Computed values

ordered Rb₀.₅Na₀.₅TaO₃ [R3m, rhombohedral] by DFT-r2SCAN → mass density 7.37 g/cc, cohesive energy 6.32 eV/atom